Simulation summary

crystal	space group	theory	result
AlC$_{3}$Ho$_{3}$	Pnma	r²SCAN+D4	unit cell volume (Z = 4) 424.5 Å³
Br$_{2}$CY$_{2}$	R$\bar{3}$m	r²SCAN+D3(BJ)	unit cell volume (hexagonal axes, 15 atoms) 354.8 Å³